Calculated properties

DFT-r2SCAN run on CdMg3O4 in R3m finished: m_e* = 0.38 m_0
DFT-r2SCAN run on Ag2PbS4Si in I222 finished: distance to the convex hull = 11 meV per atom, cohesive energy (E_coh) = 3.66 eV per atom, crystallographic density D_x = 5.49 g cm⁻³, spin-orbit-corrected formation energy per atom = -0.494 eV per atom
DFT-r2SCAN run on CdO4PbZn in Imma finished: closest Zn–O contact distance = 1.99 Å, closest Pb–O contact distance = 2.14 Å, closest Cd–O contact distance = 2.28 Å
DFT-r2SCAN run on In6IrO12 in R-3 finished: 1D u_rms(In) at 298 K = 0.072 Å, 1D u_rms(Ir) at 298 K = 0.055 Å, 1D u_rms(O) at 298 K = 0.085 Å
r²SCAN with HSE06 band edges run on KPS4Sn in P21/c, interstitial S, at the defect's most favorable μ limit (remark: further charges may be stable) finished: ΔE_f(q = 0) with the Fermi energy at the VBM = 0.68 eV, ΔE_f(q = -2) with the Fermi energy at the VBM = 4.38 eV
DFT-r2SCAN run on Au2Co2La5 in P-1 finished: density of states at the Fermi level with spin-orbit coupling = 0.75 per eV per atom
r²SCAN shifted to the HSE06 gap run on AgF5Ru in C2/c finished: refractive index for 589 nm light polarised parallel to the b-axis = 1.90, 589 nm refractive index for polarization 11° off the c-axis = 1.92, index of refraction at 33° to the a-axis for a wavelength of 589 nm = 2.09
DFT-HSE06 run on dietzeite (Ca2CrO4(IO3)2·H2O) finished: calculated energy gap = 4.26 eV
SCAN0 run on Pb3S3SeSn in R3m finished: calculated minimum direct energy gap = 0.989 eV
DFT-r2SCAN run on Co2Fe7 in P-3m1 finished: L* = 79, CIELAB a* = -1, CIE b* = 4, metric chroma C*_ab = 4
DFT-r2SCAN run on Al4Pd5Pt4 in I4/m finished: plasma energy ħω_p = 4.54 eV, root mean square (RMS) electron velocity on the Fermi surface = 5.64 ×10⁵ m/s, bulk resistivity × electron mean free path = 15.1 ×10⁻¹⁶ Ω m², ω_p,min = 4.40 eV, maximum plasma frequency = 4.61 eV, ρ_0λ along the best axis = 14.2 ×10⁻¹⁶ Ω m²
r²SCAN+rVV10 run on CsAgAl2Br8 in P-3 finished: splitting of the top two valence bands = 0.00 eV
r²SCAN, on the structure from HSE06, of the electrons alone, at long wavelengths run on Ag2NbO6Ta in R3 finished: refractive index from the r2SCAN meta-GGA = 2.425, r2SCAN birefringence = 0.074
DFT-r2SCAN run on B8Hf5Mg3 in P-3m1 finished: critical shear strain γ_c at peak stress = 4 %, theoretical shear strength of the (001) planes in the a direction = 2.1 GPa
r²SCAN+rVV10 run on Bi2Hf in I4/mcm finished: plasma energy ħω_p = 2.52 eV, root mean square (RMS) electron velocity on the Fermi surface = 5.04 ×10⁵ m/s, bulk resistivity × electron mean free path = 42.5 ×10⁻¹⁶ Ω m², ω_p,min = 2.26 eV, maximum plasma frequency = 2.98 eV, ρ_0λ along the best axis = 32.5 ×10⁻¹⁶ Ω m²
r²SCAN+rVV10 run on Cd3SeTe2 in Cc, for T = 300 K finished: grain-interior phonon thermal conductivity parallel to a at 100 nm grain size = 1.7 W/(m K), single-grain lattice thermal conductivity κ_l (b axis, 100 nm grain) = 1.6 W/(m K), intragranular κ_lat along the c axis (grain size 100 nm) = 1.7 W/(m K)
DFT-r2SCAN run on double perovskite La2O6TiZn, for T = 300 K finished: frequency below which phonons contribute 50% of κ_L = 53 cm⁻¹, frequency below which phonons contribute 90% of κ_L = 176 cm⁻¹
r²SCAN+rVV10 and r²SCAN run on Ga2MgSe2Te2 in C2 (remark: signs depend on the cell's orientation) finished: piezoelectric modulus d34 = 2.1 pC/N, piezoelectric modulus d36 = 0.1 pC/N
rev-vdW-DF2 run on BaZn2P2 in P-3m1 finished: m_e* = 0.13 m_0
r²SCAN+rVV10 run on ZnC4N2H4I2 in P21/m finished: bulk elastic modulus = 12 GPa
DFT-r2SCAN run on F6Rb2Zn in Fm-3m finished: separation of the two highest valence bands in the VBM spin channel = 0.00 eV
r²SCAN+U run on F6Mn2Sr in C2/m finished: net magnetization = 0.00 μB/atom
TM run on Pd3W in I4/mmm, uniaxial [110] strain of +1% finished: N(E) within ~0.2 eV of E_F = 0.670 states/eV per atom, mean Fermi speed = 3.814 10⁵ m/s, energy relative to the unstrained structure = 1.345 meV per atom, longitudinal stress in uniaxial tension (+) or compression (−) = 2.913 GPa
r²SCAN + spin-orbit coupling run on CsFO3U in P21/m finished: SOC-corrected r2SCAN band gap = 1.91 eV
r²SCAN+rVV10 run on ScTe in Fm-3m finished: modulus of rigidity = 34 GPa, tensile modulus = 87 GPa
PET-OMat-S (machine-learned potential) run on GeLi2S4Si in Fmm2 finished: G_Hill = 16.28 GPa, Young's modulus E in the Hill approximation = 42.29 GPa, Voigt-Reuss-Hill Poisson ratio ν_VRH = 0.299, aggregate compressional wave velocity V_P = 4.824 km s⁻¹, shear sound speed (polycrystalline) = 2.584 km s⁻¹, Debye characteristic temperature from elastic data = 313.1 K
r²SCAN with HSE06 band edges run on Dy2OS2 in P21/c, O-site vacancy (remark: further charges may be stable) finished: zero-phonon line for electron capture in charge state +2 = 1.78 eV, relaxation energy E_rel (electron capture, initial charge +2) = 0.65 eV, avg. phonon energy (e⁻ capture at q = +2) = 25 meV, lower limit on the Huang–Rhys factor for electron capture by a center of charge +2 = 25.9, classical electron capture barrier for charge state +2 = 0.49 eV, luminescence band maximum for radiative capture of an electron by the defect with charge +2 = 1.13 eV
DFT-PBEsol run on UPd5Al2 in I4/mmm finished: EPC constant λ for minority-spin electrons = 0.14, λ_tr (minority spin) = 0.15
r²SCAN with HSE06 band edges run on clinocervantite (O2Sb), O-site vacancy, frac. coords [0.19, 0.45, 0.68], Wyckoff symbol 8f finished: full width at half maximum of the emission band at 300 K for electron capture at charge +2 = 0.61 eV
r²SCAN+rVV10 run on C7H9Cl4Hg2NO in P-1 finished: C24 = -4.5 GPa, C25 = 0.6 GPa, C26 = -2.3 GPa, C34 = 2.1 GPa, C35 = 0.2 GPa, C36 = 1.5 GPa
DFT-r2SCAN run on Ca3F4P2 in Pmm2 finished: formation energy from the elements = -3.08 eV per atom
PET-OMAD-S (machine-learned potential) run on TaIr in P4/mmm finished: formation energy from the elements = -0.60 eV per atom